hybrid DFT (HSE06) predicts that PX-phase PTO has a calculated band gap of 3.5 eV.
hybrid DFT (HSE06) predicts that orthorhombic silicon monotelluride [Cmc2_1] has a calculated band gap of 1.0 eV. In the lab, SiTe (amorphous) shows an optical gap of 1.24 eV (mobility edge to mobility edge transition, pump-probe reflectivity).
hybrid DFT (HSE06) predicts that NbGe2 [I4/mmm] (-1.5% biaxial strain in the (001) plane) has a calculated band gap of 0.0 eV. Experiment gives unstrained NbGe2 (CrSi2 type, P6222) a band gap of 0 eV (metallic, no gap).
hybrid DFT (HSE06) predicts that orthorhombic Au1 Co4 Cu5 Hf6 [Amm2] (-0.8% [001] uniaxial strain) has a calculated band gap of 0.0 eV.
DD-RSH-CAM gives C6H5O4N3 [P21/c] a calculated band gap of 4.0 eV.
vdW-DF3-opt2 predicts that monoclinic Se7 Sn4 [C2] has a calculated band gap of 0.5 eV.
r2SCAN+U predicts that monoclinic Cr2 Np1 O8 Pa1 [C2] has a calculated band gap of 1.2 eV.
SOGGA11-X gives tetragonal Ag1 Al1 Sn1 Te4 [I-4] a calculated band gap of 2.8 eV.
hybrid DFT (HSE06) predicts that La2BiSbO4Te2 [Amm2] has a calculated band gap of 1.3 eV.
HSE06+D3 predicts that zircon-type lutetium orthovanadate [I4_1/amd] has a calculated band gap of 4.6 eV. In the lab, it shows a band gap of 3.8 eV (single crystal).
hybrid DFT (HSE06) predicts that orthorhombic Br3 Cd1 F1 Tl2 [Immm] has a calculated band gap of 3.3 eV.
hybrid DFT (HSE06) gives rhombohedral Ag3 H1 S2 [R-3m] a calculated band gap of 2.5 eV.
vdW-DF-cx predicts that LuNbO4 [C2/m] has a calculated band gap of 3.3 eV.
HSE03 predicts that CS2 [P42/mnm] (at 1 GPa) has a calculated band gap of 3.4 eV.
rVV10 gives monoclinic Nb1 S3 Te3 W2 [Cm] a calculated band gap of 0.0 eV.
DFT (r2SCAN) predicts that monoclinic bismuth oxysulfide [C2/c] has a calculated band gap of 1.8 eV.
DFT (r2SCAN) predicts that TiGeSi [Cmcm] has a calculated band gap of 0.0 eV.
an optimally tuned hybrid with spin-orbit coupling gives monoclinic I1 O7 Sb5 [P2_1/c] (based on the r²SCAN-rVV10 crystal structure) a calculated band gap of 4.2 eV. As measured, I1 O7 Sb5 (P21/c) has an optical gap of 3.3 eV (2MC, single crystal, 298 K, optical absorption edge).
hybrid DFT (HSE06) gives Nb10Ge7 [P-31m] a calculated band gap of 0.0 eV.
GW (G0W0@r2SCAN) gives rhombohedral O9 Sc4 Sr3 [R3] a calculated band gap of 5.5 eV.
GW (G0W0@HSE06) predicts that monoclinic Ag1 Ga1 S3 Zn1 [Cm] (start: HSE06) has a calculated band gap of 2.4 eV.
hybrid DFT (HSE06) predicts that trigonal Cs2CmF6 [P-3m1] has a calculated band gap of 2.5 eV.
r2SCAN+rVV10 predicts that rhombohedral Cu1 Rb3 S2 [R-3c] has a calculated band gap of 2.3 eV.
hybrid DFT (HSE06) predicts that rhombohedral C1 O3 Tl1 [R-3] has a calculated band gap of 3.0 eV.